First-principles data

r2SCAN gives YPd<sub>7</sub>Cu<sub>5</sub> (Imm2) a d<sub>NN</sub>(Cu–Cu) of 2.47 angstrom, a shortest Pd–Cu distance of 2.53 angstrom and a shortest Y–Pd distance of 2.98 angstrom. r2SCAN predicts that melilite-type Sm<sub>2</sub>Be<sub>2</sub>GeO<sub>7</sub> has an rms atomic displacement of samarium per Cartesian direction at 0 K of 0.031 angstrom, an rms atomic displacement of beryllium per Cartesian direction at 0 K of 0.058 angstrom, an rms atomic displacement of germanium per Cartesian direction at 0 K of 0.033 angstrom and an rms atomic displacement of oxygen per Cartesian direction at 0 K of 0.054 angstrom. r²SCAN+U gives (H<sub>3</sub>O)K<sub>2</sub>UO<sub>2</sub>(C<sub>2</sub>O<sub>4</sub>)<sub>2</sub>(HSeO<sub>3</sub>)·H<sub>2</sub>O (P-1) a V<sub>zz</sub> at the U nucleus of 110 ×10²¹ V/m², a U-site field-gradient asymmetry parameter of 0.09, a V<sub>zz</sub> at the Se nucleus of -36.7 ×10²¹ V/m² and a Se-site field-gradient asymmetry parameter of 0.25. r2SCAN gives Sc<sub>4</sub>HfZn<sub>5</sub> (P4/mmm) an absorption cross section per unit volume of a small sphere in water from 400 to 700 nm of 16 μm²/μm³ and an absorption cross section per unit volume of a small sphere in water from 700 to 1350 nm of 5.4 μm²/μm³. r2SCAN gives Tl2AgBiF6 (C2/m) a ΔE<sub>f</sub> of -2.0 eV atom⁻¹. r2SCAN predicts that amorphous antimony-tellurium-selenium (42 at.% Sb, 23 at.% Te and 35 at.% Se) (remark: a learned potential made the glass) has a static dielectric constant ε<sub>0</sub> of 37.890. r2SCAN predicts that EuNi12B6 (R-3m) has a C11 of 336 GPa, a C12 of 128 GPa, a C13 of 122 GPa, a C33 of 332 GPa, a C44 of 109 GPa and a C14 of -15.3 GPa. derived from Berry phases for the Born charges (r²SCAN+U) gives NpWO<sub>6</sub> (Pc) a largest principal Born effective charge of W of 9.92 e. r2SCAN predicts that CoNiGa<sub>2</sub> (Fm-3m) has a bulk elastic modulus of 172 GPa. r2SCAN predicts that La<sub>2</sub>Zn<sub>7</sub>Ge (P-4m2) has a color coordinate L* of 80, an a* value of 0.00, a CIELAB yellow-blue coordinate b* of 1 and a CIE 1976 a,b chroma of 1. r2SCAN predicts that Rb<sub>2</sub>ZnGaAs<sub>2</sub>Br (I-4m2) has a bulk elastic modulus of 27 GPa. r²SCAN+rVV10 gives C<sub>20</sub>H<sub>17</sub>F<sub>5</sub>N<sub>2</sub>O<sub>2</sub> (P1) an average Bader charge of C of 0.37 e, an average Bader charge of H of 0.05 e, an average Bader charge of O of -1.16 e, an average Bader charge of N of -1.30 e and an average Bader charge of F of -0.67 e.